DFT results

* dolomite CaMg(CO3)2 (space group R-3), holes: HSE06 + SOC (remark: The holes are so heavy that they may hop rather than move in bands, which the calculation assumes) maximum S²σ/τ at 300 K 32 ×10¹⁰ W/(m K² s), maximum S²σ/τ at 600 K 37 ×10¹⁰ W/(m K² s), maximum S²σ/τ at 900 K 37 ×10¹⁰ W/(m K² s)
* RhBO<sub>3</sub> (space group #167), holes: r2SCAN + SOC (remark: The undoped crystal's own electrons and holes change the coefficient by 10 μV/K or more up to 10¹⁸ per cm³ at 900 K, and the second set's often at heavier doping and lower temperature too. Those values hang on the gap, and on giving electrons and holes the same relaxation time. r2SCAN usually makes a gap too narrow. HSE06 gives these bands a gap of 3.13 eV) maximum S²σ/τ at 300 K 31 ×10¹⁰ W/(m K² s), maximum S²σ/τ at 600 K 40 ×10¹⁰ W/(m K² s), maximum S²σ/τ at 900 K 43 ×10¹⁰ W/(m K² s)
* CaC<sub>2</sub> (space group #139), conduction electrons: r2SCAN + SOC maximum S²σ/τ at 300 K 7.4 ×10¹⁰ W/(m K² s), maximum S²σ/τ at 600 K 21 ×10¹⁰ W/(m K² s), maximum S²σ/τ at 900 K 37 ×10¹⁰ W/(m K² s)
* C14H16N14Zn (space group C2/m), holes: r2SCAN + SOC (remark: The holes are so heavy that they may hop rather than move in bands, which the calculation assumes) maximum S²σ/τ at 300 K 4.5 ×10¹⁰ W/(m K² s), maximum S²σ/τ at 600 K 3.6 ×10¹⁰ W/(m K² s), maximum S²σ/τ at 900 K 3.0 ×10¹⁰ W/(m K² s)
* ordered ZnTe<sub>0.5</sub>Se<sub>0.5</sub> (space group #156), conduction electrons: r2SCAN + SOC maximum S²σ/τ at 300 K 1.4 ×10¹⁰ W/(m K² s), maximum S²σ/τ at 600 K 4.0 ×10¹⁰ W/(m K² s), maximum S²σ/τ at 900 K 7.2 ×10¹⁰ W/(m K² s)
* BiAlO<sub>3</sub> (space group #54), conduction electrons: r2SCAN + SOC maximum S²σ/τ at 300 K 2.7 ×10¹⁰ W/(m K² s), maximum S²σ/τ at 600 K 7.1 ×10¹⁰ W/(m K² s), maximum S²σ/τ at 900 K 12 ×10¹⁰ W/(m K² s)
* KCaCl<sub>3</sub> (space group #221), holes: r2SCAN + SOC maximum S²σ/τ at 300 K 26 ×10¹⁰ W/(m K² s), maximum S²σ/τ at 600 K 47 ×10¹⁰ W/(m K² s), maximum S²σ/τ at 900 K 58 ×10¹⁰ W/(m K² s)
* Ba3Bi2MgO9 (space group P-3m1), electrons: HSE06 + SOC maximum S²σ/τ at 300 K 1.6 ×10¹⁰ W/(m K² s), maximum S²σ/τ at 600 K 4.5 ×10¹⁰ W/(m K² s), maximum S²σ/τ at 900 K 8.3 ×10¹⁰ W/(m K² s)
* Bi4Se3S3 (space group Pmc21), electrons: HSE06 + SOC maximum S²σ/τ at 300 K 6.3 ×10¹⁰ W/(m K² s), maximum S²σ/τ at 600 K 12 ×10¹⁰ W/(m K² s), maximum S²σ/τ at 900 K 17 ×10¹⁰ W/(m K² s)
* ZnInGaTeS<sub>3</sub> (space group #1), holes: r2SCAN + SOC maximum S²σ/τ at 300 K 16 ×10¹⁰ W/(m K² s), maximum S²σ/τ at 600 K 33 ×10¹⁰ W/(m K² s), maximum S²σ/τ at 900 K 41 ×10¹⁰ W/(m K² s)
* ordered Hf<sub>0.875</sub>Zr<sub>0.125</sub>O<sub>2</sub> (space group #2), holes: r2SCAN + SOC maximum S²σ/τ at 300 K 13 ×10¹⁰ W/(m K² s), maximum S²σ/τ at 600 K 22 ×10¹⁰ W/(m K² s), maximum S²σ/τ at 900 K 27 ×10¹⁰ W/(m K² s)
* Cu<sub>3</sub>NbTe<sub>3</sub>S (space group #160), conduction electrons: HSE06 + SOC maximum S²σ/τ at 300 K 14 ×10¹⁰ W/(m K² s), maximum S²σ/τ at 600 K 28 ×10¹⁰ W/(m K² s), maximum S²σ/τ at 900 K 35 ×10¹⁰ W/(m K² s)
* ordered AgIn<sub>0.5</sub>Ga<sub>0.5</sub>S<sub>2</sub> (space group #82), conduction electrons: r2SCAN + SOC maximum S²σ/τ at 300 K 1.6 ×10¹⁰ W/(m K² s), maximum S²σ/τ at 600 K 4.3 ×10¹⁰ W/(m K² s), maximum S²σ/τ at 900 K 7.8 ×10¹⁰ W/(m K² s)
* Cd4Al6O12Te (space group I-43m), electrons: r2SCAN + SOC maximum S²σ/τ at 300 K 2.4 ×10¹⁰ W/(m K² s), maximum S²σ/τ at 600 K 6.7 ×10¹⁰ W/(m K² s), maximum S²σ/τ at 900 K 12 ×10¹⁰ W/(m K² s)
* Cs<sub>3</sub>Bi (space group #225), holes: r2SCAN + SOC (remark: The undoped crystal's own electrons and holes change the coefficient by 10 μV/K or more up to 10¹⁸ per cm³ at 600 K and up to 10¹⁹ at 900 K, and the second set's often at heavier doping and lower temperature too. Those values, of which some even have their sign reversed, hang on the gap, and on giving electrons and holes the same relaxation time. r2SCAN usually makes a gap too narrow. HSE06 gives these bands a gap of 0.54 eV) maximum S²σ/τ at 300 K 10 ×10¹⁰ W/(m K² s), maximum S²σ/τ at 600 K 24 ×10¹⁰ W/(m K² s), maximum S²σ/τ at 900 K 31 ×10¹⁰ W/(m K² s)
* sulvanite-type Cu<sub>3</sub>TaS<sub>4</sub> (space group #215), holes: r2SCAN + SOC maximum S²σ/τ at 300 K 15 ×10¹⁰ W/(m K² s), maximum S²σ/τ at 600 K 37 ×10¹⁰ W/(m K² s), maximum S²σ/τ at 900 K 52 ×10¹⁰ W/(m K² s)